Simulation summary

According to r2SCAN+rVV10, MgCd4Cl10 (R-3m) has a conventional cell volume (hexagonal axes) of 1089 Å³ and a number of formula units Z of 3.

At the PET-OMAD-S (machine-learned potential) level, Sc2BC2 (No. 139) shows a unit-cell volume (10 atoms) of 115.2 Å³.

According to r2SCAN+rVV10, C16H15ClN2O2S (P-1) has a volume of the unit cell of 728.9 Å³ and a number of atoms in the cell of 74.

According to r2SCAN+D3(BJ), SbN2F5 (No. 71) has a unit cell volume of 267.9 Å³, a number of formula units Z of 2 and a volume per atom of 16.75 Å³.

At the PBEsol level, Cu2TlGaS4 (I-4) shows a cell volume of 322.2 Å³, a number of atoms in the cell of 16 and a volume per atom of 20.14 Å³.

According to r2SCAN, Mg6TiO8 (No. 225) has a unit cell volume of 598.5 Å³ and a number of atoms in the cell of 60.

According to r2SCAN, HfTa2Cu (No. 123) has a volume of the conventional unit cell of 69.46 Å³ and a number of atoms in the cell of 4.

According to r2SCAN, Sc2MnZn6 (P-3m1) has a cell volume (9 atoms) of 146.8 Å³.

At the HSE06 level, Co5Al6 (Immm) shows a conventional cell volume (Z = 2) of 263.3 Å³.

According to LDA, mercurous iodide (No. 186) (remark: doubtful: it relaxed to a cell whose proportions differ from the given one's by over 8%) has a unit cell volume (4 atoms) of 129.8 Å³ and a volume per atom of 32.46 Å³.

According to r2SCAN, BeAl2Ta2O9 (No. 9) has a unit-cell volume of 554.4 Å³, a number of formula units Z of 4 and a volume per atom of 9.900 Å³.

At the PBEsol level, LaFe2PN (No. 63) shows a unit cell volume of 261.6 Å³ and a number of atoms in the cell of 20.

According to PBEsol, beta-tin(II) telluride has a unit cell volume (Z = 4) of 248.4 Å³.

At the optPBE-vdW level, BaZnBiH (No. 156) shows a volume of the conventional unit cell (Z = 1) of 101.3 Å³.

According to PBEsol, InGaAlSb3 (No. 44) has a volume of the unit cell (Z = 2) of 369.0 Å³.

According to PBE, NbAg3 (No. 221) has a unit cell volume (Z = 1) of 73.07 Å³.